First-principles data

[Boltzmann equation in PET-MAD, on a structure that the potential relaxed and DFT didn't] Mg₂ZnTe₃ in #9, temperature: 300: share of the heat-carrying phonons' scattering that is by four-phonon collisions at 300 K by the Boltzmann equation in a learned potential = 19.0 %, free path beyond which half of the heat is carried at 300 K by the Boltzmann equation in a learned potential = 208.1 nm, lattice thermal conductivity along a at 300 K by the Boltzmann equation in a learned potential = 11.28 W/(m K), lattice thermal conductivity along b at 300 K by the Boltzmann equation in a learned potential = 9.10 W/(m K), lattice thermal conductivity along c at 300 K by the Boltzmann equation in a learned potential = 11.69 W/(m K)